| Crystal | Symmetry | Functional | Size of the Seebeck coefficient with 10¹⁸ holes per cm³, by that model [μV/K] | Holes' density-of-states mass on HSE06's bands [mₑ] | Weighted electron mobility, the mobility times the density-of-states mass to the power 3/2 [cm²/(V s)] | Weighted hole mobility, the mobility times the density-of-states mass to the power 3/2 [cm²/(V s)] | Ambipolar mobility [cm²/(V s)] |
|---|---|---|---|---|---|---|---|
| Sr2GeSe2S2 | Ama2 | PBEsol, with HSE06's band energies | 550 | 1.52 | 14 | 16 | 14.3 |